First-principles data

PbAlF5 [C2/m] by r2SCAN+rVV10 -> magnetic moment per atom 0.00 μB/atom
cubic Sc₃TlB [Pm-3m] by r2SCAN meta-GGA -> magnetic moment per atom 0.00 μB/atom
monoclinic AgSnF₈ [C2/m] by r2SCAN meta-GGA -> magnetic moment per atom 0.00 μB/atom
tetragonal SrCaSi₂N₄ [I-4] by r2SCAN meta-GGA -> magnetic moment per atom 0.00 μB/atom